First-principles data

| compound | space group | system | method | result |
|---|---|---|---|---|
| Fe7Co(110) slab | No. 69 | film thickness 4.0 Å | PBEsol | mean NN distance 2.351 angstrom; film thickness (nucleus to nucleus) 3.035 angstrom; minimum nearest-neighbour distance 2.349 angstrom |
| LaPdPtSb2 | P4/nmm | - | r2SCAN | cell volume per atom 23 Å3/atom |